Calculated properties

At the r2SCAN level, VTa3Nb2C6 (P3m1) shows a unit-cell volume of 129.8 Å³ and a number of atoms in the cell of 12. According to revPBE, Cd2Re2O7 (Fd-3m) has a unit-cell volume of 1131 Å³ and a number of atoms in the cell of 88. At the r2SCAN level, BaMnIrP2 (I-4m2) shows a unit-cell volume of 199.7 Å³, a number of atoms in the cell of 10 and a volume per atom of 19.97 Å³. At the r2SCAN level, Mg2AuInSe4 (Cm) shows a unit-cell volume (Z = 2) of 431.3 Å³. At the r2SCAN level, Ba2Au2STeF2 (P4mm) shows a unit-cell volume of 181.7 Å³ and a number of atoms in the cell of 8. At the PET-OMAD-S (machine-learned potential) level, BaAgI5Br (P1) shows a unit-cell volume of 345.7 Å³ and a number of atoms in the cell of 8. At the r2SCAN level, AlIrNiGa (F-43m) shows a unit-cell volume of 207.2 Å³ and a number of formula units Z of 4. According to r²SCAN+rVV10, MoTi2Al (Fm-3m) has a unit-cell volume (Z = 4) of 252.6 Å³ and a volume per atom of 15.78 Å³. At the r2SCAN level, AgZn2AlO4 (I-42m) shows a unit-cell volume of 193.8 Å³ and a number of formula units Z of 2. At the r²SCAN+U+rVV10 level, InVCl3 (Imma) shows a unit-cell volume of 477.8 Å³ and a number of formula units Z of 4. According to PBEsol, Mg2Al (C2/c) has a unit-cell volume of 240.7 Å³ and a number of atoms in the cell of 12. At the PBE level, InGaSbP (R3m) shows a unit-cell volume (hexagonal axes) of 340.8 Å³ and a number of formula units Z of 3. At the r2SCAN level, Pt2SnSi2 (P6_3/mmc) shows a unit-cell volume of 176.3 Å³ and a number of atoms in the cell of 10. According to optB86b-vdW, Ge2As2Se5 (P-3m1) has a unit-cell volume (9 atoms) of 204.8 Å³ and a volume per atom of 22.75 Å³. According to LDA, MgAl (Pmma) has a unit-cell volume of 73.10 Å³ and a number of atoms in the cell of 4. At the r2SCAN level, K2TeSOF4 (Cm) shows a unit-cell volume of 364.4 Å³ and a number of atoms in the cell of 18. At the r2SCAN level, Sc2Ge3 (Immm) shows a unit-cell volume of 189.1 Å³ and a number of formula units Z of 2. According to r2SCAN, Sc2MgGe2 (P4/mbm) has a unit-cell volume of 192.9 Å³, a number of formula units Z of 2 and a volume per atom of 19.29 Å³. At the LDA level, Pd5S (P-1) shows a unit-cell volume of 84.38 Å³ and a number of formula units Z of 1. At the r2SCAN level, Sc2O2Se (P-3m1) shows a unit-cell volume (Z = 1) of 71.60 Å³. At the MACE-MPA-0 (machine-learned potential) level, MgLi2P (Pnma) shows a unit-cell volume of 264.1 Å³ and a number of atoms in the cell of 16. According to r2SCAN, Al6PAs5 (P3m1) has a unit-cell volume (12 atoms) of 270.4 Å³. At the SevenNet-l3i5 (machine-learned potential) level, Ge2SiCN4O2 (P1) shows a unit-cell volume (Z = 1) of 114.6 Å³. At the r2SCAN level, Mo3Mn6InSi2 (Immm) shows a unit-cell volume of 344.4 Å³ and a number of atoms in the cell of 24. According to r2SCAN, double perovskite NaLa2OsO6 has a unit-cell volume (20 atoms) of 269.2 Å³ and a volume per atom of 13.46 Å³. At the Stillinger-Weber (force field) level, wurtzite mercury(II) telluride shows a unit-cell volume of 134.8 Å³ and a number of formula units Z of 2. According to MACE-MPA-0+D3(BJ) (machine-learned potential), Zn3S2Se (C222) has a unit-cell volume of 224.0 Å³, a number of formula units Z of 2 and a volume per atom of 18.66 Å³. According to r2SCAN, Sc3RhPd2Ga3 (P-62m) has a unit-cell volume (9 atoms) of 152.1 Å³. At the r2SCAN level, Sc6IrO12 (R-3) shows a unit-cell volume (hexagonal axes, Z = 3) of 644.1 Å³. According to rigid-ion Morse (force field), titanium orthosilicate (Cmmm) has a unit-cell volume (Z = 2) of 112.4 Å³ and a volume per atom of 9.369 Å³. According to vdW-DF3-opt2, AgSbTeS (C2/m) has a unit-cell volume (Z = 4) of 438.9 Å³. According to LDA, Zr2InC (R-3m) has a unit-cell volume (hexagonal axes, Z = 3) of 210.0 Å³ and a volume per atom of 17.50 Å³.